Computed values

crystal, space group, method, result
Li3TmBi2Se6, C2/m, r²SCAN, E_form -1.19 eV atom⁻¹
Mg2 Sc1, P6/mmm, r²SCAN, volume 23.4 Å³ per atom